DFT results

CuInS2 in Pnma, (100) slab, film 19.2 angstroms in thickness; HSE06 hybrid DFT; γ_surf: 0.2 J/m²
film of monoclinic InGa3N4(010) [wurtzite (11-20)] on cubic magnesium sulfide (100); r2SCAN+rVV10; work of separation: 0.54 J/m²; shortest film–substrate distance: 2.24 Å; interface dipole barrier: 0.27 eV
CaZn2Ti8O19 in P1; r2SCAN meta-GGA; energy above hull (E_hull): 12 meV/atom; cohesive energy: 6.33 eV/atom; ρ: 4.37 g/cc
GaIn4BAs6 in Cm; GAM; V/N: 27 A^3/atom
ordered Ga0.75Al0.25 in Imm2; r2SCAN meta-GGA; average partial charge on gallium by Bader partitioning: -0.20 e; average partial charge on aluminum by Bader partitioning: 0.61 e
Li4Pu3SbS8 in R-3m; r2SCAN meta-GGA; effective density of states for holes at room temperature: 1.3e+21 cm^-3; ΔE to next VB (same spin): 0.00 eV; absolute energy difference between the majority- and minority-spin VBMs: 0.65 eV
Tl6CdF8 in R-3; HSE06 hybrid DFT; calculated bandgap energy: 4.1 eV
Ca2FeAl2HSi4BO16 in P-1; r2SCAN+U; energy above hull (E_hull): 0.0 meV/atom; ρ: 3.32 g/cc; vs expt.: density = 3.3 g/cm³ (axinite)
antifluorite Mg2Ge; SevenNet-0 (machine-learned potential); V/N: 22 A^3/atom
TaPt in P4/mmm; DFT (PBEsol); lowest optical-branch frequency at the BZ center (negative for an imaginary mode): 119.1 1/cm
LaAu4Cd3 in P4/mmm; HSE06 hybrid DFT; calculated bandgap energy: 0.0 eV
BaNbAs2 in R-3m; r2SCAN meta-GGA; formation energy per atom: -0.9 eV/atom
AgAuSn8 in C222; PET-OMat-S (machine-learned potential) (remark: without LO-TO splitting); highest-frequency Γ mode without LO–TO splitting: 132 1/cm
thortveitite-type Sc2Ge2O7 in C2/m, Ge 3d core level, reference: germanium, in space group 227; r2SCAN meta-GGA; binding energy relative to the valence band maximum: 28.17 eV; ΔBE: -1.19 eV; initial-state contribution to the core-level shift: -2.33 eV; core-level shift due to final-state effects: 1.14 eV
a-O0.6Ga0.4, Cl at the O position, site average; HSE06 hybrid DFT (remark: this method failed its lab check; a learned potential made the glass; the carrier often lies away from the defect; often metastable); trap level Et − Ev (+/-): 3.88 eV; trap depth Ec − Et (+/-): -0.12 eV
Li2BeSnTe4 in I-4; r2SCAN meta-GGA (remark: without LO-TO splitting); highest-frequency Γ mode without LO–TO splitting: 427 1/cm
Cu3Au4Al2 in C2/m; r2SCAN meta-GGA; elastic tensor component C46: -18.8 GPa
ordered Mg2.5Zn2.5Rh in C2/m; r2SCAN meta-GGA; ε2 at 3 eV excluding the intraband (Drude) term: 12; ε2 at 5 eV excluding the intraband (Drude) term: 4.7
Au8GaSb2 in C2/m; r2SCAN meta-GGA; ρ × λ (worst axis): 18.8 ×10⁻¹⁶ Ω m²
Zr4PdC2 in Cmcm; r2SCAN meta-GGA; average partial charge on zirconium by Bader partitioning: 1.60 e; average partial charge on palladium by Bader partitioning: -2.07 e; average partial charge on carbon by Bader partitioning: -2.17 e
MnNi4Pd in F-43m; r2SCAN with spin–orbit coupling; Mn orbital moment for magnetization along the a axis: 0.008 μB; Ni orbital moment for magnetization along the a axis: 0.051 μB; Pd orbital moment for magnetization along the a axis: 0.016 μB
SrCo2(PO4)2 in P-1; r2SCAN+U; elastic tensor component C45: -2.1 GPa; elastic tensor component C46: 1.7 GPa; elastic tensor component C56: 4.8 GPa
VCo2Ni8 in C2/m; r2SCAN meta-GGA; elastic tensor component C46: -6.4 GPa
SrMnN2 in P21/c; r2SCAN with spin–orbit coupling; MAE/V: 0.24 MJ/m³; magnetocrystalline anisotropy (MCA): 0.087 meV per magnetic atom